First-principles data

At the Meep, on r²SCAN level, Sc<sub>8</sub>TiN<sub>6</sub> (R-3, No. 148) shows a WGP extinction ratio at 365 nm of 8.4 dB and a wire-grid transmission for the passed polarisation at 365 nm of 69 %.